SevenNet-l3i5 (machine-learned potential) gives NaO3Cl [No. 11] (remark: doubtful: it relaxed to a cell whose proportions differ from the given one's by over 8%) a unit cell volume (10 atoms) of 150.4 Å³. MACE-MPA-0 (machine-learned potential) gives FeRu3Zn2Pb2 [No. 107] a unit cell volume of 261.6 Å³ and a number of atoms in the cell of 16. DFT (PBE) gives NiAs-type RhBi [P63/mmc] a unit-cell volume (Z = 2) of 86.70 Å³. r2SCAN+D3(BJ) gives RuO4 [No. 15] a unit cell volume of 291.0 Å³ and a number of formula units Z of 4.